monoclinic La4O4SeS (C2/m) was studied in DFT (PBE), where its unit cell volume (Z = 2) equals 409.7 Å³.
Within r2SCAN meta-GGA, tetragonal MnW4Nb5 (P4/mmm) is found to have a unit cell volume of 165.6 Å³ and a number of atoms in the cell of 10.
double perovskite WCoBa2O6 was studied in HSE06 hybrid DFT, where its unit cell volume (Z = 4) equals 532.4 Å³.
LaRhBN (P4/nmm) was studied in PET-OMAD-S (machine-learned potential), where its unit cell volume equals 110.5 Å³ and its number of formula units Z equals 2.